DFT results

CaZnGa3 (space group I-4m2)
functional: DFT (r2SCAN)
c-axis resistivity scaling figure of merit (ρ0λ): 38.27 10⁻¹⁶ Ω m²

NiS4Ti2 (space group #12)
functional: DFT (r2SCAN)
1D u_rms(Ni) at 0 K: 0.048 Å
1D u_rms(Ti) at 0 K: 0.046 Å
1D u_rms(S) at 0 K: 0.047 Å

TaVS4 (space group P2/m)
functional: r²SCAN+rVV10
N_5d(EF) of Ta in states/(eV·Ta atom): 0.31
N_3d(EF) of V in states/(eV·V atom): 0.88
N_3p(EF) of S in states/(eV·S atom): 0.14

Al2Cu3GaSe6 (space group #5), point defect N_Se, 4c position, (x, y, z) = (0.08, 0.38, 0.67), growth chemical potentials minimizing the defect's E_form
functional: r²SCAN with HSE06 band edges
formation energy E_f of the defect with charge 0 for a Fermi level at the top of the valence band: 2.90 eV
formation energy E_f of the defect with charge -1 for a Fermi level at the top of the valence band: 2.98 eV